Computed values

Ga4In3N7 in R3m, rhombohedral | HSE06 | conventional cell volume (hexagonal axes): 549.9 Å³ | number of atoms in the cell: 42
TiNi6Si4 in P-6m2, hexagonal | r²SCAN+rVV10 | conventional cell volume: 128.1 Å³ | number of atoms in the cell: 11
rock-salt scandium nitride | PBEsol | conventional cell volume (8 atoms): 89.47 Å³
CdZnO2 in P3m1, trigonal | PBEsol | conventional cell volume: 167.4 Å³ | number of atoms in the cell: 12